| Formula | Symmetry | Method | Result |
|---|---|---|---|
| Mg2STe | P3m1 | PBEsol | softest optical mode frequency at q = 0 (negative if unstable) 60.10 1/cm; isotropically averaged linear thermal expansion coefficient (TEC) at room temperature 4.616 ppm/°C; basal-plane linear expansion coefficient α⊥ at room temperature 8.330 ppm/°C; CTE ∥ c at room temperature -2.811 ppm/°C; Grüneisen constant γ at room temperature 0.438; Cp(300 K) 91.64 J/(mol K) |
| BeP2 | P21/c | r2SCAN | CV at 50 K 4.2 J/(mol K); CV at 100 K 16.8 J/(mol K); CV at 200 K 40.8 J/(mol K); CV at 298 K 54.6 J/(mol K); CV at 600 K 68.7 J/(mol K); CV at 1000 K 72.6 J/(mol K) |
| BaSrPtGa | R3m | r2SCAN+rVV10 | energy above hull (E_hull) 37 meV atom⁻¹; cohesive energy per atom 4.02 eV per atom; total density of states (TDOS) at EF 1.05 per eV per atom; band value of the electronic specific heat coefficient 9.88 mJ/(mol K²); mass per unit volume 5.72 g/cm³; DFT+SOC formation energy -0.671 eV per atom |
| Zn5Te4Se | P3m1 | r2SCAN+rVV10 | CV at 50 K 100 J/(mol K); CV at 100 K 181 J/(mol K); CV at 200 K 228 J/(mol K); CV at 298 K 240 J/(mol K); CV at 600 K 247 J/(mol K); CV at 1000 K 249 J/(mol K) |
| CrPd9Sb2 | P4/mmm | r2SCAN | energy above hull (E_hull) 34 meV atom⁻¹; cohesive energy per atom 4.09 eV per atom; total density of states (TDOS) at EF 0.53 per eV per atom; band value of the electronic specific heat coefficient 14.9 mJ/(mol K²); mass per unit volume 11 g/cm³; DFT+SOC formation energy -0.298 eV per atom |
| Hf2Pd3Ag | P4mm | r2SCAN | energy above hull (E_hull) 0.0 meV atom⁻¹; cohesive energy per atom 5.32 eV per atom; total density of states (TDOS) at EF 0.31 per eV per atom; band value of the electronic specific heat coefficient 4.32 mJ/(mol K²); mass per unit volume 12.62 g/cm³; DFT+SOC formation energy -0.672 eV per atom |
| Sc2HfCo3 | P-3m1 | r2SCAN | energy above hull (E_hull) 1 meV atom⁻¹; cohesive energy per atom 5.12 eV per atom; total density of states (TDOS) at EF 0.37 per eV per atom; band value of the electronic specific heat coefficient 5.28 mJ/(mol K²); mass per unit volume 7.92 g/cm³; DFT+SOC formation energy -0.362 eV per atom |
| Ca3LaTi4O12 | Pm | r2SCAN+U | energy above hull (E_hull) 0.0 meV atom⁻¹; total density of states (TDOS) at EF 0.15 per eV per atom; band value of the electronic specific heat coefficient 7.2 mJ/(mol K²); mass per unit volume 4.64 g/cm³ |
| WMo | Fd-3m | r2SCAN | V(300 K) 15.85 Å^3/atom; theoretical density at a temperature of 300 K 14.65 g/cm³; static bulk modulus 296 GPa; B(0 K) 294 GPa; B(300 K) 291 GPa; heat capacity at constant pressure (T = 300 K) 47.6 J/(mol K) |
| Hf2VS2Se4 | Cm | PBEsol+DMFT | γel 40.257 mJ/(mol K²) |
| BaFe3Sn6 | Cmcm | r2SCAN | energy above hull (E_hull) 145 meV atom⁻¹; cohesive energy per atom 3.62 eV per atom; total density of states (TDOS) at EF 0.43 per eV per atom; band value of the electronic specific heat coefficient 10.0 mJ/(mol K²); mass per unit volume 7.20 g/cm³; DFT+SOC formation energy -0.063 eV per atom |
| Sr10MgRu4O20 | I4/m | r2SCAN | CV at 50 K 133 J/(mol K); CV at 100 K 354 J/(mol K); CV at 200 K 606 J/(mol K); CV at 298 K 718 J/(mol K); CV at 600 K 826 J/(mol K); CV at 1000 K 854 J/(mol K) |
| bulk Au3In2 | - | r2SCAN | excess volume relative to the pure elements 0.810 %; ΔHf -104.0 kJ/mol; decomposition energy (compound minus competing phases) -3.55 kJ/mol |
| CaYMg2Au4 | P4/mmm | r2SCAN | energy above hull (E_hull) 34 meV atom⁻¹; cohesive energy per atom 3.66 eV per atom; total density of states (TDOS) at EF 0.52 per eV per atom; band value of the electronic specific heat coefficient 9.84 mJ/(mol K²); mass per unit volume 9.71 g/cm³; DFT+SOC formation energy -0.755 eV per atom |
| BaRhTeO6 | P312 | r2SCAN | CV at 50 K 34.2 J/(mol K); CV at 100 K 72.9 J/(mol K); CV at 200 K 133.2 J/(mol K); CV at 298 K 169.2 J/(mol K); CV at 600 K 207.0 J/(mol K); CV at 1000 K 217.8 J/(mol K) |
| LaGeSbO6 | P312 | r2SCAN, harmonic | upper edge divided by lower edge of the lowest-frequency gap in the r2SCAN phonon spectrum (set to 1 without a gap) 1.04; phonon zero-point energy computed with the r2SCAN functional 70.6 meV atom⁻¹; vib. entropy (298 K, r2SCAN) 168.3 J/(mol K) |